crystal & space group & theory & result \\
\hline
orthorhombic TaNF$_{2}$ & Pbca, orthorhombic & r²SCAN+rVV10 & unit cell volume 388.2 Å³; number of formula units Z 8 \\
rhombohedral Mg$_{7}$Mn(O$_{2}$)$_{8}$ & R-3, rhombohedral & DFT-r2SCAN & unit cell volume (hexagonal axes, 72 atoms) 689.8 Å³; volume per atom 9.580 Å³ \\
rock-salt PbSe & Fm-3m & DFT (LDA) & volume of the unit cell (8 atoms) 216.4 Å³ \\
hexagonal Y$_{5}$AlN$_{6}$ & P-6m2, hexagonal & DFT-PBEsol & conventional cell volume (Z = 1) 189.8 Å³; volume per atom 15.82 Å³ \\